DFT results

At the r2SCAN level, Hᵢ in Ti₂Os₃As [P-3m1] shows a H binding energy (one added atom) of -0.68 eV, a volume occupied by a single inserted H atom of 9.7 Å³ and a net cell magnetic moment change ΔM for one added H atom of 0.00 Bohr magnetons.